First-principles data

PBEsol predicts that Na3CrCl6 (P-31c) has a unit-cell volume of 478.2 Å³ and a number of atoms in the cell of 20.
SevenNet-0 (machine-learned potential) gives Hf2Zr4CB5 (P3m1) a conventional cell volume (Z = 1) of 170.6 Å³ and a volume per atom of 14.21 Å³.
HSE06 gives Ba3SrPb2S8 (C2) a conventional cell volume of 850.8 Å³ and a number of atoms in the cell of 28.
B1WC gives BaTiO3 (barium titanate) (R-3) a unit cell volume (hexagonal axes) of 417.5 Å³ and a number of atoms in the cell of 30.
r2SCAN predicts that BiPd6Te3 (C2/m) has a unit cell volume (20 atoms) of 402.4 Å³.
MACE-MPA-0 (machine-learned potential) predicts that h-BN-type magnesium oxide has a volume of the conventional unit cell of 44.95 Å³ and a number of atoms in the cell of 4.
r2SCAN+U gives Mn3Fe(PO4)4 (Pm) a unit cell volume of 275.3 Å³ and a number of formula units Z of 1.
LDA gives ZrNi2Si2 (Fmmm) a conventional cell volume (Z = 4) of 260.3 Å³ and a volume per atom of 13.02 Å³.
CHGNet 0.3.0 (machine-learned potential) gives AlBAs2 (R3m) a volume of the unit cell (hexagonal axes, 12 atoms) of 217.2 Å³.
r2SCAN predicts that ScRuIrSn (F-43m) has a cell volume (Z = 4) of 260.3 Å³.
r2SCAN gives W2MoGe2Si4 (Fmm2) a unit cell volume of 502.3 Å³ and a number of atoms in the cell of 36.
r2SCAN+rVV10 gives GaAl3As4 (P-43m) a unit cell volume of 181.1 Å³, a number of formula units Z of 1 and a volume per atom of 22.64 Å³.
rMS-RPBEl predicts that TaW2Ru (F-43m) has a unit-cell volume of 251.4 Å³, a number of atoms in the cell of 16 and a volume per atom of 15.71 Å³.
PET-OMat-S (machine-learned potential) predicts that Al (aluminum) (Fmmm) has a unit cell volume (8 atoms) of 149.2 Å³ and a volume per atom of 18.65 Å³.
PBEsol gives WSi2C3 (P3m1) a cell volume (Z = 1) of 66.69 Å³.
r2SCAN+SOC predicts that Ti6CuTeSe (P-6) has a conventional cell volume (9 atoms) of 149.9 Å³.